- LiAg3I4 [I-42m]: DFT (r2SCAN) volume of the conventional unit cell 557.5 Å³, number of atoms in the cell 16
- SnGe2SiO8 [Cmm2]: MACE-MPA-0 (machine-learned potential) unit cell volume (24 atoms) 238.9 Å³
- Ba2Ca2MnF10 [C2/m]: PBE+U unit-cell volume 982.8 Å³, number of atoms in the cell 60
- AuAsO4 [C2/c]: DFT (r2SCAN) cell volume V (Z = 4) 368.4 Å³, volume per atom 15.35 Å³
- SnCu [R-3m]: PET-OMAD-S (machine-learned potential) cell volume (hexagonal axes, Z = 3) 109.4 Å³
- NbVSi [P3m1]: DFT (PBE) cell volume 48.27 Å³, number of atoms in the cell 3
- Ga5AgS8 [F-43m]: DFT (PBEsol) unit cell volume 1061 Å³, number of formula units Z 4
- K2V2Br5Cl [Amm2]: hybrid DFT (HSE06) (remark: not the ground state) cell volume 607.2 Å³, number of formula units Z 2
- Tl2MnSnS4 [I-42m]: DFT (r2SCAN) volume of the conventional unit cell (16 atoms) 407.6 Å³
- CaPdP2O7 [Imma]: DFT (r2SCAN) unit cell volume (Z = 4) 552.6 Å³, volume per atom 12.56 Å³
- vacancy-ordered double perovskite Cs2HfCl6: hybrid DFT (HSE06) conventional cell volume 1216 Å³, number of atoms in the cell 36
- HfTa2C3 [C2/m]: DFT (PBE) unit cell volume (Z = 4) 279.3 Å³
- SrPd2B2 [Fddd]: DFT (r2SCAN) unit-cell volume (Z = 8) 641.1 Å³, volume per atom 16.03 Å³
- PbSi3C2Ge2 [Cm]: PET-MAD-S 1.6 (machine-learned potential) volume of the conventional unit cell 295.6 Å³, number of atoms in the cell 16, volume per atom 18.47 Å³
- MgHfZn [I4mm]: PET-OMat-S (machine-learned potential) volume of the unit cell (6 atoms) 115.6 Å³
- Bi3SbS2Se4 [Pm]: r2SCAN+D3(BJ)+SOC unit cell volume (Z = 1) 275.6 Å³, volume per atom 27.56 Å³
- Hf2SiO [P63/mmc]: r2SCAN+SOC cell volume (Z = 2) 115.8 Å³
- Sr2Pd3ZnGa4 [P-4m2]: DFT (r2SCAN) unit cell volume (Z = 1) 200.3 Å³
- Cs2K2Zn4SbP3 [Cm]: DFT (PBEsol) volume of the conventional unit cell (24 atoms) 658.2 Å³, volume per atom 27.42 Å³
- MoNiAg2Al6 [Amm2]: DFT (r2SCAN) cell volume (20 atoms) 298.1 Å³
- dhcp Al: DFT (PBE) unit cell volume 65.96 Å³, number of atoms in the cell 4, volume per atom 16.49 Å³
- BeSO4 [I-4]: hybrid DFT (HSE06) unit-cell volume 144.2 Å³, number of formula units Z 2
- Zn6SSe5 [Cm]: DFT (PBE) unit cell volume 552.1 Å³, number of atoms in the cell 24
- Sr4CdAg3In4 [Pm]: DFT (r2SCAN) unit cell volume 336.2 Å³, number of formula units Z 1
- NaScOsH6 [F-43m]: DFT (PBEsol) unit cell volume 303.7 Å³, number of atoms in the cell 36
- Nb5Cu [Cmmm]: r2SCAN+rVV10 cell volume 202.4 Å³, number of formula units Z 2, volume per atom 16.87 Å³
- V3CrGa2C2 [P3m1]: DFT (r2SCAN) volume of the unit cell (Z = 1) 93.76 Å³
- BiS2 [Cmc2_1]: r2SCAN+rVV10 unit cell volume 575.0 Å³, number of formula units Z 8, volume per atom 23.96 Å³
- AgCrS2 [R3m]: DFT (PBEsol) unit-cell volume (hexagonal axes) 209.0 Å³, number of formula units Z 3, volume per atom 17.42 Å³
- BaSrRu2O6 [Fm-3m]: LAK (remark: doubtful: the cells may be in different spin or electronic states, so their differences needn't come from the stated change) volume of the conventional unit cell 528.7 Å³, number of formula units Z 4
- half-Heusler MgPtSn: r2SCAN+SOC unit cell volume 248.7 Å³, number of formula units Z 4
- Cd2HgS2Se [Cm]: DFT (LDA) cell volume 306.3 Å³, number of formula units Z 2, volume per atom 25.52 Å³